{"formula": "Li4Co3Sb5O16", "sg": "Cm", "xc": "r²SCAN+rVV10", "nuclear quadrupole coupling constant (NQCC) of ¹²¹Sb [mm/s]": 15.78}